DFT results

| compound | space group | theory | result |
|---|---|---|---|
| SrLaPd2 | P21/m | DFT (r2SCAN) | magnitude of the La quadrupole coupling constant 9.13 MHz; highest ν_NQR(La) 1.82 MHz |
| CsCuHfTe2S | Cmcm | r2SCAN+rVV10 | magnitude of the Cu quadrupole coupling constant 16.6 MHz; highest ν_NQR(Cu) 8.94 MHz; EFG tensor eigenvalue V_zz for Hf -6.20 ×10²¹ V/m²; Hf-site field-gradient asymmetry parameter 0.03; magnitude of the Hf quadrupole coupling constant 505 MHz; highest ν_NQR(Hf) 108 MHz |